DFT results

crystal; space group; theory; result
aluminum vanadium oxide (AlVO₄); Fd-3m, #227; DFT-r2SCAN; cell volume V (48 atoms) 523.8 Å³
Mg3STe2; Imm2; B1WC; "volume of the conventional unit cell 347.8 Å³; number of formula units Z 2"
titanium tantalum silicide (TiTaSi₂); Pmmm, #47; SCAN; "volume of the unit cell 59.88 Å³; number of formula units Z 1"
Ba-Rh-Cu-Zn compound Ba₂RhCuZn₆; Fm-3m, #225; DFT-r2SCAN; "unit cell volume 890.8 Å³; number of formula units Z 4"
NbVO5; Pnma; DFT-r2SCAN; "conventional cell volume 462.0 Å³; number of atoms in the cell 28"
Ti₂Na₂Sb₂O; I4/mmm, #139; DFT-r2SCAN; "cell volume 286.7 Å³; number of atoms in the cell 14; volume per atom 20.48 Å³"
NaLiHg2F6; R-3; DFT-r2SCAN; "unit-cell volume (hexagonal axes) 381.9 Å³; number of atoms in the cell 30"
zinc selenide (ZnSe); -; DFT-r2SCAN; volume of the unit cell (8 atoms) 181.9 Å³